DFT results

| Formula | Space group | Functional | Real permittivity ε′ at 633 nm | Imaginary part of the relative permittivity at 633 nm |
|---|---|---|---|---|
| Ca5Sn2 | Cccm | r²SCAN | 7.4 | 24 |
| Nb-V-Pt compound Nb3V8Pt | R3m, rhombohedral | r²SCAN | -0.95 | 34 |
| Ba-Zn-Bi compound Ba3Zn2Bi4 | C2/m, monoclinic | r2SCAN+rVV10 | 18 | 15 |
| lanthanum platinum silicide (La2Pt3Si5) | Ibam, orthorhombic | r²SCAN | 5.1 | 17 |
| Pd3Au4Zn4 | Immm | r²SCAN | -14 | 9.2 |
| Cr-Co-Ir compound Cr2CoIr | P4/mmm, tetragonal | r²SCAN | 7.7 | 28 |
| Nb-Pt-Al compound NbPt9Al2 | P4/mmm, tetragonal | r²SCAN | 14 | 38 |
| yttrium ruthenium selenide (Y4RuSe3) | Cmmm, orthorhombic | r²SCAN | 10 | 6.2 |
| Ir2LaB2C | I4/mmm, tetragonal | r²SCAN | 4.1 | 14 |
| palladium indium antimonide (Pd2InSb) | P-6m2, hexagonal | r²SCAN | -2.5 | 14 |
| Sc-Cu-Ga compound ScCu4Ga2 | R-3m, rhombohedral | r²SCAN | -12 | 8.6 |
| Pd6Ag2BP | R-3 | r²SCAN | 0.81 | 21 |
| Y-Mg-Pd compound Y3MgPd2 | P4/mmm, tetragonal | r²SCAN | -5.0 | 9.5 |
| yttrium palladium zinc silicide (Y3PdZn3Si2) | P-62m, hexagonal | r²SCAN | 6.6 | 19 |
| Nb-Ni-Ru compound Nb2Ni2Ru | P4/mbm, tetragonal | r²SCAN | 15 | 30 |
| Sr-Pt-Ag-In compound Sr2Pt4AgIn3 | P-4m2, tetragonal | r²SCAN | -5.9 | 13 |